Simulation summary

Bi2AuO5 in No. 130; r2SCAN; field gradient Vzz (Bi): -8.68 ×10²¹ V/m²; quadrupole coupling size (Bi): 88.6 MHz; highest NQR line (Bi): 14.4 MHz
TiCu5 in No. 65; r2SCAN; field gradient Vzz (Ti): 1.89 ×10²¹ V/m²; field gradient's asymmetry (Ti): 0.03; quadrupole coupling size (Ti): 11.3 MHz; highest NQR line (Ti): 2.42 MHz
Y3Fe2 in No. 127; r2SCAN; field gradient Vzz (Fe): 3.07 ×10²¹ V/m²; field gradient's asymmetry (Fe): 0.20
Zn3Se2S in No. 9; r2SCAN; field gradient Vzz (S): 0.53 ×10²¹ V/m²; field gradient's asymmetry (S): 0.25; quadrupole coupling size (S): 0.888 MHz; highest NQR line (S): 0.448 MHz
Sc3Ga5O12 in No. 230; r2SCAN; field gradient Vzz (Sc): 1.65 ×10²¹ V/m²; field gradient's asymmetry (Sc): 0.36; quadrupole coupling size (Sc): 8.78 MHz; highest NQR line (Sc): 1.86 MHz; field gradient Vzz (O): 4.17 ×10²¹ V/m²; field gradient's asymmetry (O): 0.59
LaZnInSe3 in No. 62; r2SCAN+rVV10; field gradient Vzz (La): -5.24 ×10²¹ V/m²; field gradient's asymmetry (La): 0.88; quadrupole coupling size (La): 26.1 MHz; highest NQR line (La): 5.13 MHz; field gradient Vzz (Zn): -2.83 ×10²¹ V/m²; field gradient's asymmetry (Zn): 0.94
TlP15 in P-1; r2SCAN+rVV10; field gradient Vzz (Tl): -9.13 ×10²¹ V/m²; field gradient's asymmetry (Tl): 0.41
Tl3Zn2F7 in No. 139; r2SCAN; field gradient Vzz (Zn): -1.71 ×10²¹ V/m²; field gradient's asymmetry (Zn): 0.00; quadrupole coupling size (Zn): 5.03 MHz; highest NQR line (Zn): 1.51 MHz
Ta6CoAl2 in No. 189; r2SCAN; field gradient Vzz (Co): 4.08 ×10²¹ V/m²; field gradient's asymmetry (Co): 0.00; quadrupole coupling size (Co): 41.5 MHz; highest NQR line (Co): 8.89 MHz; field gradient Vzz (Al): 2.15 ×10²¹ V/m²; field gradient's asymmetry (Al): 0.00
YPtSn3 in No. 65; r2SCAN; field gradient Vzz (Y): 1.49 ×10²¹ V/m²; field gradient's asymmetry (Y): 0.29
LaPdAgSn2 in P4/nmm; r2SCAN; field gradient Vzz (La): 5.90 ×10²¹ V/m²; field gradient's asymmetry (La): 0.00; quadrupole coupling size (La): 29.4 MHz; highest NQR line (La): 6.29 MHz; field gradient Vzz (Pd): -1.17 ×10²¹ V/m²; field gradient's asymmetry (Pd): 0.00
RuPd4 in I4/m; r2SCAN; field gradient Vzz (Ru): -0.66 ×10²¹ V/m²; field gradient's asymmetry (Ru): 0.05; quadrupole coupling size (Ru): 7.31 MHz; highest NQR line (Ru): 2.19 MHz; field gradient Vzz (Pd): -2.77 ×10²¹ V/m²; field gradient's asymmetry (Pd): 0.73
GdPdTl in No. 189; r2SCAN; field gradient Vzz (Gd): 3.02 ×10²¹ V/m²; field gradient's asymmetry (Gd): 0.72; quadrupole coupling size (Gd): 92.8 MHz; highest NQR line (Gd): 50.2 MHz; field gradient Vzz (Tl): -11.9 ×10²¹ V/m²; field gradient's asymmetry (Tl): 0.20
C32H26N2O2S4 in No. 2; r2SCAN+rVV10; field gradient Vzz (O): -14.3 ×10²¹ V/m²; field gradient's asymmetry (O): 0.11; quadrupole coupling size (O): 8.85 MHz; highest NQR line (O): 2.65 MHz; field gradient Vzz (N): -6.09 ×10²¹ V/m²; field gradient's asymmetry (N): 0.14
La3CF5 in No. 15; r2SCAN; field gradient Vzz (C): 0.62 ×10²¹ V/m²; field gradient's asymmetry (C): 0.71
K3NpSn2S6 in No. 12; r2SCAN+rVV10; field gradient Vzz (Sn): -0.13 ×10²¹ V/m²; field gradient's asymmetry (Sn): 0.78
YPd2Zn2 in I4/mmm; r2SCAN; field gradient Vzz (Y): 8.19 ×10²¹ V/m²; field gradient's asymmetry (Y): 0.00; field gradient Vzz (Pd): -7.99 ×10²¹ V/m²; field gradient's asymmetry (Pd): 0.00; quadrupole coupling size (Pd): 127 MHz; highest NQR line (Pd): 38.2 MHz
Pb3O2I2 in No. 62; r2SCAN+rVV10; field gradient Vzz (O): 2.63 ×10²¹ V/m²; field gradient's asymmetry (O): 0.63; quadrupole coupling size (O): 1.63 MHz; highest NQR line (O): 0.458 MHz
AgZn5Ga2 in No. 139; r2SCAN; field gradient Vzz (Ag): -7.35 ×10²¹ V/m²; field gradient's asymmetry (Ag): 0.00; field gradient Vzz (Ga): -4.28 ×10²¹ V/m²; field gradient's asymmetry (Ga): 0.50; quadrupole coupling size (Ga): 17.7 MHz; highest NQR line (Ga): 9.20 MHz
Sn(SH)I in No. 12; r2SCAN+rVV10; field gradient Vzz (S): 11.0 ×10²¹ V/m²; field gradient's asymmetry (S): 0.46; quadrupole coupling size (S): 18.5 MHz; highest NQR line (S): 9.59 MHz; field gradient Vzz (I): 30.0 ×10²¹ V/m²; field gradient's asymmetry (I): 0.34
diboron tetrafluoride in No. 14; r2SCAN+rVV10; field gradient Vzz (B): 3.49 ×10²¹ V/m²; field gradient's asymmetry (B): 0.60; quadrupole coupling size (B): 3.43 MHz; highest NQR line (B): 1.81 MHz
Y3NiSn3Ge2 in No. 189; r2SCAN; field gradient Vzz (Sn): -13.1 ×10²¹ V/m²; field gradient's asymmetry (Sn): 0.44; field gradient Vzz (Ge): -12.8 ×10²¹ V/m²; field gradient's asymmetry (Ge): 0.00; quadrupole coupling size (Ge): 60.6 MHz; highest NQR line (Ge): 10.1 MHz
Co2TaGa in No. 194; r2SCAN; field gradient Vzz (Co): -2.72 ×10²¹ V/m²; field gradient's asymmetry (Co): 0.31; quadrupole coupling size (Co): 27.6 MHz; highest NQR line (Co): 5.85 MHz; field gradient Vzz (Ta): -13.9 ×10²¹ V/m²; field gradient's asymmetry (Ta): 0.13
Li2MnZr6Cl15 in I4/mmm; r2SCAN; field gradient Vzz (Li): -0.065 ×10²¹ V/m²; field gradient's asymmetry (Li): 0.00; quadrupole coupling size (Li): 0.063 MHz; highest NQR line (Li): 0.031 MHz; field gradient Vzz (Mn): -0.125 ×10²¹ V/m²; field gradient's asymmetry (Mn): 0.00